Calculated properties

Formula; Space group; Theory; Remark; Maximum zone-center phonon frequency (no LO-TO splitting) [cm^-1]
HgMg₂Te₈Zn₅; P3m1; r²SCAN; without LO-TO splitting; 294